Computed values

Q: What does r2SCAN with HSE06 band edges give for Al substituting for Zr in BaZrO₃ (R3̄c, No. 167)?
A: The (0/-1) level relative to the valence band maximum is 0.94 eV and the (0/-1) level's depth below the conduction band minimum is 3.77 eV.

Task: estimate the DFT-PBEsol result for Ta5Nb5Mn2 (Pmma) (2 + 2 superlattice).
Answer: electronic density of states near the Fermi level (within about 0.4 eV) 0.997 states/eV per atom